{"formula": "Mn2SbTe", "sg": "P-6m2", "xc": "DFT-r2SCAN", "unit-cell volume (4 atoms) [Å³]": 93.72}
{"formula": "MoCo5", "sg": "Cmmm", "xc": "BEEF-vdW", "unit cell volume [Å³]": 138.4, "number of formula units Z": 2}
{"formula": "ordered Y3Sc0.5Al0.5N4", "sg": "P2/m", "xc": "SevenNet-l3i5 (machine-learned potential)", "volume of the unit cell (16 atoms) [Å³]": 219.0, "volume per atom [Å³]": 13.69}
{"formula": "ZrSSe", "sg": "P21/m", "xc": "rVV10", "conventional cell volume [Å³]": 148.4, "number of formula units Z": 2}
{"formula": "MgBi2Te4", "sg": "R-3m", "xc": "vdW-DF-cx", "unit cell volume (hexagonal axes, Z = 3) [Å³]": 680.6, "volume per atom [Å³]": 32.41}
{"formula": "Co4HfSc", "sg": "F-43m", "xc": "DFT-PBEsol", "volume of the unit cell [Å³]": 309.4, "number of atoms in the cell": 24}
{"formula": "SnLi8B", "sg": "R-3m", "xc": "DFT-r2SCAN", "volume of the conventional unit cell (hexagonal axes) [Å³]": 463.2, "number of formula units Z": 3}
{"formula": "damiaoite (In2Pt)", "xc": "DFT (LDA)", "unit-cell volume (12 atoms) [Å³]": 250.6}
{"formula": "MnO2H", "sg": "Cm", "xc": "r²SCAN+U+rVV10", "unit cell volume (Z = 2) [Å³]": 73.36, "volume per atom [Å³]": 9.170}
{"formula": "FeCoCsO4", "sg": "P63", "xc": "DFT-r2SCAN", "conventional cell volume [Å³]": 252.7, "number of atoms in the cell": 14}
{"formula": "PdCr2B2", "sg": "Immm", "xc": "DFT-r2SCAN", "remark": "not the ground state; doubtful", "volume of the conventional unit cell [Å³]": 98.85, "number of formula units Z": 2}
{"formula": "MgCd4Te5", "sg": "Imm2", "xc": "BEEF-vdW", "conventional cell volume [Å³]": 735.5, "number of formula units Z": 2, "volume per atom [Å³]": 36.77}
{"formula": "NbLaBa2O6", "sg": "P21/c", "xc": "DFT-r2SCAN", "unit cell volume (Z = 2) [Å³]": 323.8}
{"formula": "ordered Hg0.75Zn0.25Se0.5Te0.5", "sg": "R3m", "xc": "DFT (LDA)", "unit cell volume (hexagonal axes, 24 atoms) [Å³]": 704.3}
{"formula": "Hg2SO4", "sg": "P2/c", "xc": "DFT-HSE06", "unit cell volume [Å³]": 248.1, "number of atoms in the cell": 14}
{"formula": "WCs2O4", "sg": "C2/m", "xc": "r²SCAN+rVV10", "cell volume V (28 atoms) [Å³]": 628.3, "volume per atom [Å³]": 22.44}